Calculated properties

Mg2RhZn6 [P-3m1] | r2SCAN | width of the energy range where the principal components of Re ε differ in sign 0.00 eV | mean ε2 over 800–2500 nm (interband only, no Drude term) 60
Mg3Ag3Au2 [Pmmm] | r2SCAN | width of the energy range where the principal components of Re ε differ in sign 0.00 eV | mean ε2 over 800–2500 nm (interband only, no Drude term) 35
LaBi2Cu2O4S2 [I4/mmm] | r2SCAN+rVV10 | width of the energy range where the principal components of Re ε differ in sign 0.48 eV | mean ε2 over 800–2500 nm (interband only, no Drude term) 0.24
Mg8GaSn2 [C2/m] | r2SCAN | width of the energy range where the principal components of Re ε differ in sign 0.00 eV | mean ε2 over 800–2500 nm (interband only, no Drude term) 38